DFT results

PtCu3 (I4/mmm) was studied in r²SCAN, where its electronic density of states N(EF) with SO coupling equals 0.29 per eV per atom and its cohesive energy Ec including the spin-orbit interaction equals 4.35 eV/atom.
Within HSE06, KSb3O5 (P21/c) is found to have a theoretical minimum direct energy gap of 4.19 eV, a theoretical E_gap with SO coupling of 4.11 eV and a theoretical direct gap Eg,dir with spin-orbit coupling included of 4.15 eV.
trivanadium tetrasulfide (P6_3/m, hexagonal) was studied in r²SCAN, where its contribution of {0001} to the surface area of the equilibrium crystal shape (ECS) equals 4 %.
MoVNb (Imma, orthorhombic) was studied in r²SCAN, where its intensity reflection coefficient at 450 nm equals 61 %, its intensity reflection coefficient at 550 nm equals 63 %, its intensity reflection coefficient at 633 nm equals 62 % and its intensity reflection coefficient at 650 nm equals 62 %.